First-principles data

PBE run on Mg₅S₃SeTe [Imm2] finished: unit cell volume (20 atoms) = 516.0 Å³, volume per atom = 25.80 Å³
r2SCAN run on CoMo₂P₂ [Pnma] finished: unit cell volume (Z = 4) = 267.0 Å³, volume per atom = 13.35 Å³